Within r²SCAN, V₂Ga (#63) is found to have an elastic shear modulus of 79.7 GPa, a Young modulus of 202 GPa, a ν of 0.27, a density of 6.93 g/cm³, an inverse volume compressibility of 142 GPa and a universal elastic anisotropy (AU) of 1.5.

Ba3In4Al2 (C2/m) was studied in r²SCAN, where its atomic volume equals 34.6 A^3/atom.

the BaMg₂As₂(0001) [P-3m1]/La₂O₃(0001) [P-3m1] interface was studied in r2SCAN+rVV10, where its W_sep equals 1.06 J m⁻², its shortest nearest-neighbor distance across the interface equals 2.01 Å and its dipole potential step across the interface equals 0.648 eV.

Ag8Al2Sn (C2/m) was studied in r²SCAN (remark: metallic, and in good metals electrons carry most of the heat), where its K/μ equals 3.94, its longitudinal acoustic velocity equals 3.85 km s⁻¹, its transverse speed of sound equals 1.67 km s⁻¹, its average sound speed v_avg equals 1.89 km s⁻¹, its ΘD equals 217 K and its κ_min equals 0.60 W/mK.

YAlF6 (Fm-3m) was studied in r²SCAN, where its Al–F nearest-neighbor distance equals 1.80 Å and its Y–F nearest-neighbor distance equals 2.17 Å.

Within r2SCAN+rVV10, Pm-3m SrTiO3(100) on P21/m Bi2In4S9(001), fit 4 is found to have a W_sep of 1.04 J m⁻², a shortest nearest-neighbor distance across the interface of 2.46 Å and a dipole potential step across the interface of -0.139 eV.

P63/mmc BN(0001) on P-3m1 La2O3(0001), fit 2 was studied in r2SCAN+rVV10, where its W_sep equals 0.542 J m⁻², its shortest nearest-neighbor distance across the interface equals 1.49 Å and its dipole potential step across the interface equals 0.837 eV.

Within r²SCAN, TiNi5As (P4/mmm) is found to have a Ni–As nearest-neighbor distance of 2.35 Å, a nearest-neighbour spacing d(Ni–Ni) of 2.53 Å and a Ti–Ni nearest-neighbor distance of 2.53 Å.

PbInBrF₂ (#11) was studied in HSE06, where its calculated band-gap energy equals 3.21 eV.

Ta₂AlC MAX phase (#194) (-3% biaxial strain in the (11-20) plane) was studied in r²SCAN, where its lowest zone-center optical phonon frequency (negative if imaginary) equals 71.58 cm⁻¹.

Cs₃TcN₃ (#12) was studied in r2SCAN+rVV10, where its mean Bader atomic volume of cesium equals 33.5 Å3, its mean Bader atomic volume of technetium equals 14.1 Å3 and its mean Bader atomic volume of nitrogen equals 18.5 Å3.

a film of BaSnO₃(100) [Pm-3m] on LaCuO₂(01-12) [R-3m] was studied in r2SCAN+rVV10 with HSE06 band edges, where its barrier height for holes going from BaSnO₃ to LaCuO₂ equals -1.19 eV and its barrier height for electrons going from LaCuO₂ to BaSnO₃ equals -2.42 eV.

Within r²SCAN, Sc₂O₂S (scandium oxysulfide) (#194) (at 600 K) is found to have a lattice thermal conductivity along the a axis of 7.8 W/mK, a b-direction phonon thermal conductivity kph of 7.8 W/mK and a LTC along the c-axis of 5.5 W/mK.

GaAlP2 (P-4m2) was studied in r²SCAN, where its cv at 298 K equals 0.530 J/g·K.

Within r²SCAN, SrGeF6 (Fm-3m) is found to have a DOS effective mass md* of the conduction band of 0.64 m0, a NC (300 K) of 1.3e+19 per cm³, an energy offset of the second conduction band from the first of 3.01 eV, a hole eff. mass of 8.8 m0, a hole DOS effective mass of 28 m0 and a hole effective density of states (Nv) at 300 K of 3.7e+21 per cm³.

Pca21 ZrO2(110) on I23 Bi12GeO20(110) was studied in r2SCAN+rVV10 with HSE06 band edges, where its barrier height for holes going from ZrO₂ to Bi₁₂GeO₂₀ equals -0.429 eV and its barrier height for electrons going from Bi₁₂GeO₂₀ to ZrO₂ equals 1.70 eV.

Within r²SCAN, a Zr₅Al₃(0001) slab (#193) (2 Zr termination above Zr₃Al₃) is found to have an electron work function of 3.15 eV. Experiment gives Zr5Al3 (phase not stated) a work function of 3 eV (1550 K, approximate).

ordered Cd₀.₇₅Zn₀.₂₅Se₀.₇₅Te₀.₂₅ (#6) (-0.8% biaxial strain in the (010) plane) was studied in HSE06, where its lowest zone-center optical phonon frequency (negative if imaginary) equals 36.60 cm⁻¹.

CaYPt₄Si₄ (#99) was studied in r²SCAN, where its elastic shear modulus equals 35.1 GPa, its Young modulus equals 97.9 GPa, its ν equals 0.39, its density equals 9.82 g/cm³, its inverse volume compressibility equals 150 GPa and its universal elastic anisotropy (AU) equals 5.4.

A Sn-on-Bi substitution in BiSb₃Se₆ (#11) (in the growth that favours it most) was studied in r2SCAN+rVV10 with HSE06 band edges, where its defect formation enthalpy with the Fermi energy at midgap equals 0.03 eV.

Within r2SCAN+rVV10, La3SiTe2 (Immm) is found to have an elastic modulus c11 of 101 GPa, an elastic modulus c12 of 14.8 GPa, an elastic modulus c13 of 59.3 GPa, an elastic modulus c22 of 154 GPa, an elastic modulus c23 of 17.3 GPa and an elastic modulus c33 of 97.4 GPa.

Within r²SCAN, SrMgRhGe₂ (#119) is found to have a free-carrier plasma frequency of 3.97 eV, a vF,rms of 4.34 ×10⁵ m/s, a λ × ρ0 of 14.8 ×10⁻¹⁶ Ω m², a smallest intraband plasma frequency of 3.95 eV, a maximum plasma frequency of 4.02 eV and a resistivity–mean free path product along the best axis of 14.2 ×10⁻¹⁶ Ω m².

Within r2SCAN+U, Li₄Fe(As₃O₉)₂·4H₂O (#2) is found to have an E_f of -1.48 eV/atom.

Within r2SCAN+rVV10, C₁₄H₆BiClN₂O₄ (#2) is found to have a Vzz at the Bi nucleus of -24.6 ×10²¹ V/m², an electric field gradient asymmetry η at the bismuth nucleus of 0.56, an unsigned quadrupole coupling constant (QCC) of Bi of 251 MHz, a highest zero-field quadrupole resonance frequency of the Bi nuclei of 40.8 MHz, a Vzz at the Cl nucleus of 15.8 ×10²¹ V/m² and an electric field gradient asymmetry η at the chlorine nucleus of 0.05.